Simulation summary

DD-RSH-CAM predicts that N_Te in ordered Mg0.4Cd0.2Zn0.4Te (#119) (2c (0, 0.5, 0.25)) has a (0/−) acceptor level above the valence band of 0.12 eV and a (0/−) acceptor level below the conduction band of 2.76 eV. r²SCAN gives MgMnCu4 (#216) a mean Mg Bader volume of 5.8 Å³, a mean Mn Bader volume of 14.9 Å³ and a mean Cu Bader volume of 15.1 Å³. r2SCAN+rVV10 gives orthorhombic Mo2C(101) deposited on tetragonal MgF2(100) a smallest cross-interface atomic separation of 2.19 angstrom and an interface dipole barrier of -0.0307 eV. r²SCAN predicts that Fe7CoRh6 (#148) has a magnetic moment per atom of 2.21 Bohr magnetons per atom. r²SCAN predicts that ordered Na0.5Li1.5CuSn (#156) has a bulk modulus B_0 of 31 GPa. HSE gives Sn2Mo3O8 (#160) a computed lowest direct bandgap of 2.15 eV and a computed electronic band gap E_g with SOC included of 2.10 eV. r2SCAN+U gives BaCrF7 (#14) an EFG tensor eigenvalue V_zz for Ba of -7.61 ×10²¹ V/m², an asymmetry parameter η of the Ba EFG tensor of 0.44, an unsigned quadrupole coupling constant (QCC) of Ba of 43.4 MHz, a position of the highest-frequency peak in the barium NQR spectrum of 22.4 MHz, an EFG tensor eigenvalue V_zz for Cr of 8.52 ×10²¹ V/m² and an asymmetry parameter η of the Cr EFG tensor of 0.54. r²SCAN gives FeRhPd (#107) a volume-specific absorption cross-section σ_abs/V of a small sphere in H₂O (400–700 nm) of 13 μm²/μm³ and a volume-specific absorption cross-section σ_abs/V of a small sphere in H₂O (700–1350 nm) of 3.2 μm²/μm³. r2SCAN+rVV10 predicts that NaTl2ScI6 (#146) has an energy above the hull (EAH) of 36 meV/atom, a cohesive energy E_c of 3.00 eV per atom, a density of 5.25 g/cm³ and a DFT+SOC formation energy of -1.079 eV per atom. r2SCAN+rVV10 gives K2Hg2HfI6 (#12) an average Bader charge of K of 0.84 e, an average Bader charge of Hg of -0.04 e, an average Bader charge of Hf of 2.08 e and an average Bader charge of I of -0.61 e. r2SCAN+rVV10 gives Zr2VB4 (#71) a computed band gap of 0.00 eV. r²SCAN gives an YIr2/CdS(0001) Schottky contact an interface energy of -0.34 J m⁻².